Simulation summary

InTe2 [Pa-3] was studied in PET-OMAD-S (machine-learned potential) (remark: doubtful: it includes the strain energy of another functional's geometry), where its energy relative to the Cmcm structure equals 115.4 meV/atom.